Simulation summary

r2SCAN+rVV10 gives Rb$_2$ReBr$_5$F (I4mm, #107) a minimum Re–F interatomic distance of 1.95 angstrom, a minimum Re–Br interatomic distance of 2.50 angstrom and a minimum Rb–Br interatomic distance of 3.62 angstrom. r2SCAN predicts that Ti$_2$RhPd$_9$ (P4/mmm, #123) has a minimum Ti–Pd interatomic distance of 2.68 angstrom, a closest Pd–Pd contact distance of 2.73 angstrom and a minimum Rh–Pd interatomic distance of 2.76 angstrom. r2SCAN predicts that 6H-BaRuO$_3$ (P6$_3$/mmc, #194) has a minimum Ru–O interatomic distance of 1.99 angstrom and a minimum Ba–O interatomic distance of 2.88 angstrom. r2SCAN+U+rVV10 predicts that Tl$_2$CuHgCl$_6$ (C2/m, #12) has a minimum Cu–Cl interatomic distance of 2.29 angstrom, a minimum Hg–Cl interatomic distance of 2.35 angstrom and a minimum Tl–Cl interatomic distance of 3.15 angstrom. r2SCAN predicts that La2Pd2SbAs (P-6m2) has a minimum Pd–As interatomic distance of 2.61 angstrom, a minimum Pd–Sb interatomic distance of 2.61 angstrom and a minimum La–Pd interatomic distance of 3.26 angstrom. r2SCAN gives Li$_2$MnScS$_4$ (P2/m, #10) a minimum Mn–S interatomic distance of 2.43 angstrom, a minimum Sc–S interatomic distance of 2.54 angstrom and a minimum Li–S interatomic distance of 2.57 angstrom. r2SCAN+rVV10 gives Sn2O3 (C2/m) a minimum Sn–O interatomic distance of 2.04 angstrom. r2SCAN+rVV10 predicts that Fr$_2$RbBiCl$_6$ (P2$_1$/c, #14) has a minimum Bi–Cl interatomic distance of 2.71 angstrom, a minimum Rb–Cl interatomic distance of 3.13 angstrom and a minimum Fr–Cl interatomic distance of 3.53 angstrom. r2SCAN gives MgNi$_2$ (P6$_3$/mmc, #194) a closest Ni–Ni contact distance of 2.35 angstrom and a minimum Mg–Ni interatomic distance of 2.79 angstrom. r2SCAN predicts that Ca$_2$PdIn$_3$ (Pmm2, #25) has a minimum Pd–In interatomic distance of 2.72 angstrom, a closest In–In contact distance of 2.86 angstrom, a minimum Ca–In interatomic distance of 3.19 angstrom and a minimum Ca–Pd interatomic distance of 3.20 angstrom. r2SCAN predicts that LaInTeO$_6$ (P$\bar{3}$1c, #163) has a minimum Te–O interatomic distance of 1.93 angstrom, a minimum In–O interatomic distance of 2.16 angstrom and a minimum La–O interatomic distance of 2.46 angstrom. r2SCAN predicts that Na$_2$IrN (P$\bar{3}$m1, #164) has a minimum Ir–N interatomic distance of 1.85 angstrom and a minimum Na–N interatomic distance of 2.77 angstrom. r2SCAN gives Y$_6$Cu$_5$Ag (Cmmm, #65) a minimum Y–Cu interatomic distance of 2.98 angstrom and a minimum Y–Ag interatomic distance of 3.05 angstrom. r2SCAN predicts that Sr$_3$TiTa$_4$O$_{15}$ (Pc, #7) has a minimum Ti–O interatomic distance of 1.84 angstrom, a minimum Ta–O interatomic distance of 1.89 angstrom and a minimum Sr–O interatomic distance of 2.57 angstrom. r2SCAN predicts that YNiIn$_4$ (Cmcm, #63) has a minimum Ni–In interatomic distance of 2.56 angstrom, a closest In–In contact distance of 2.95 angstrom and a minimum Y–In interatomic distance of 3.19 angstrom. r2SCAN+rVV10 gives LiSrBr$_3$ (C2/c, #15) a minimum Li–Br interatomic distance of 2.44 angstrom and a minimum Sr–Br interatomic distance of 2.97 angstrom.